Simulation summary

crystal	functional	minimum Ho–H interatomic distance [Å]
fluorite-type holmium dihydride	r2SCAN	2.23